{"formula": "thiospinel Co₂MnS₄", "case": "at T = 300 K", "xc": "r²SCAN", "lattice thermal conductivity [W/(m K)]": 24, "isotopically pure lattice thermal conductivity [W/(m K)]": 24, "lattice thermal conductivity in 100 nm grains [W/(m K)]": 11, "lattice thermal diffusivity [mm²/s]": 11, "isochoric heat capacity [MJ/(m³ K)]": 2.24, "heat capacity weighted anharmonic linewidth percent of frequency": 0.44}
{"formula": "TlEuCl3", "sg": "Cmcm", "xc": "r²SCAN+rVV10 shifted to the HSE06 gap", "refractive index at 589 nm (along a)": 1.98, "refractive index at 589 nm (along b)": 1.91, "refractive index at 589 nm (along c)": 1.91}
{"formula": "diamond cubic Si", "sg": "Fd-3m", "case": "C on Si's site next to interstitial H", "xc": "HSE", "transition level above valence band (+1/0) [eV]": 0.23, "transition level below conduction band (+1/0) [eV]": 0.91, "transition level above valence band (0/-1) [eV]": 1.11, "transition level below conduction band (0/-1) [eV]": 0.04}
{"formula": "HoScGa", "sg": "Pnma", "case": "(100) surface", "xc": "r²SCAN", "surface energy [J/m2]": 1.40}
{"formula": "MgSb₂Se₄", "sg": "No. 12", "case": "holes in the valence band", "xc": "r²SCAN with spin–orbit coupling", "remark": "The undoped crystal's own electrons and holes change the coefficient by 10 μV/K or more up to 10¹⁸ per cm³ at 900 K, and the second set's often at heavier doping and lower temperature too. Those values hang on the gap, and on giving electrons and holes the same relaxation time. r2SCAN usually makes a gap too narrow. HSE06 gives these bands a gap of 1.21 eV", "Seebeck coefficient at 600 K (doping 1e+18 per cm³) [μV/K]": 571, "Seebeck coefficient at 600 K (doping 1e+19 per cm³) [μV/K]": 373, "Seebeck coefficient at 600 K (doping 1e+20 per cm³) [μV/K]": 186, "Seebeck coefficient at 600 K (doping 1e+21 per cm³) [μV/K]": 80}
{"formula": "Nb₂MoS₆", "sg": "No. 12", "xc": "r²SCAN+rVV10", "resistivity times mean free path along worst axis [×10⁻¹⁶ Ω m²]": 134}
{"formula": "Fr₄RuO₄", "sg": "No. 87", "xc": "r²SCAN+rVV10", "volume [Å³/atom]": 25.4}
{"formula": "cubic perovskite strontium tin oxide", "case": "mobile electrons", "xc": "r²SCAN with spin–orbit coupling", "Seebeck coefficient at 600 K (doping 1e+18 per cm³) [μV/K]": -394, "Seebeck coefficient at 600 K (doping 1e+19 per cm³) [μV/K]": -205, "Seebeck coefficient at 600 K (doping 1e+20 per cm³) [μV/K]": -66}
{"formula": "Ti3O5", "sg": "P1", "xc": "r²SCAN+U", "elastic constant (C11) [GPa]": 299, "elastic constant (C12) [GPa]": 151, "elastic constant (C13) [GPa]": 121, "elastic constant (C22) [GPa]": 277, "elastic constant (C23) [GPa]": 100, "elastic constant (C33) [GPa]": 301}
{"formula": "NbMoCo₆", "sg": "No. 187", "xc": "r²SCAN", "states at the Fermi level per eV per atom of its element (Nb 4d)": 0.12, "states at the Fermi level per eV per atom of its element (Mo 4d)": 0.26, "states at the Fermi level per eV per atom of its element (Co 3d)": 0.38}
{"formula": "Mn₂Ni₃Zn", "sg": "No. 123", "xc": "r²SCAN", "site moments (Mn) [μB]": 3.72}
{"formula": "Er2Cu(SO4)2(TeO3)2", "sg": "P-1", "xc": "r²SCAN", "bulk modulus [GPa]": 62}